## orthorhombic Rh3Pt (space group No. 65)
r²SCAN results
electrical resistivity at 300 K: 6.6 μΩ·cm

## hexagonal Ni3InSn2 (space group No. 191)
r²SCAN results
electrical resistivity at 300 K: 8.3 μΩ·cm

## hexagonal PdAlO2 (space group No. 194)
r²SCAN results
electrical resistivity at 300 K: 4.0 μΩ·cm

## trigonal Ta3NbV6Ge2 (space group No. 156)
r²SCAN results
electrical resistivity at 300 K: 108.8 μΩ·cm

## tetragonal IrNiGe (space group No. 129)
r²SCAN results
electrical resistivity at 300 K: 68.4 μΩ·cm

## hexagonal Ca3PtAl3Ge2 (space group No. 189)
PBEsol + spin-orbit coupling results
electrical resistivity at 300 K: 31.0 μΩ·cm

## monoclinic Ta4CN3 (space group No. 10)
r²SCAN results
electrical resistivity at 300 K: 26.1 μΩ·cm

## tetragonal YNiB4 (space group No. 139)
r²SCAN results
electrical resistivity at 300 K: 33.0 μΩ·cm

## Ta5Al3C (space group P63/mcm)
r²SCAN results
electrical resistivity at 300 K: 47.0 μΩ·cm

## AuCu3-type YSn3 (space group No. 221)
r²SCAN results
electrical resistivity at 300 K: 27.6 μΩ·cm

## rhombohedral IrNi (space group No. 166)
PBEsol results
electrical resistivity at 300 K: 10.2 μΩ·cm